First-principles data

Ba$_{3}$OS$_{2}$ in P$\bar{3}$m1; Hartree-Fock; V/N: 31.1 A^3/atom
Mn2HgS2Te in Imm2; MACE-MPA-0 (machine-learned potential) (remark: not the ground state; without LO-TO splitting); highest phonon wavenumber at q = 0 (without LO–TO splitting): 251 cm-1
Mn$_{4}$Pt$_{4}$Ni in I4/mmm; HSE (remark: not the ground state); DOS near E$_{F}$ (about ±0.2 eV): 0.380 states/eV per atom; near-E$_{F}$ spin polarization: -34.83 %; maximum spin magnetic moment on a single atom: 4.139 μ_B
KScMo$_{2}$O$_{8}$ in P$\bar{3}$m1; r²SCAN; V$_{zz}$(K): -2.53 ×10²¹ V/m²; EFG asymmetry parameter η at the K site: 0.00; K NQCC (absolute value): 3.69 MHz; highest pure quadrupole resonance frequency of potassium: 1.85 MHz; V$_{zz}$(Sc): -1.22 ×10²¹ V/m²; EFG asymmetry parameter η at the Sc site: 0.00
CuSnTeO6 in C2/c; HSE; size of the largest magnetic moment inside any copper atomic sphere: 0.80 μ_B
MgZr in P4/nmm; r²SCAN; bare intraband plasma frequency ħω_p: 4.28 eV; minimum unscreened plasma energy over polarizations: 3.47 eV; lowest plasmon energy: 13.30 eV; plasmonic figure of merit −ε′/ε″ at 633 nm: 0.19; solar absorptance at zero transmittance: 36 %; visible light transmittance of a 10 nm film: 17 %
CuO in C2/c; r2SCAN+U+rVV10; energy above the convex hull of competing phases: 38 meV/atom
ordered W$_{0.5}$Mo$_{1.5}$Nb in Cmmm; r²SCAN; room-temperature resistivity: 5.9 micro-ohm cm